We ran r2SCAN on WMoBaO$_6$ [P312, trigonal] (remark: another spin order may be lower) and found that its total magnetic moment per formula unit is 2.00 μB.
When Al$_2$Ba$_3$Te$_6$ [C2/c, monoclinic] is calculated with r2SCAN+rVV10, the total magnetic moment per formula unit is 0.00 μB.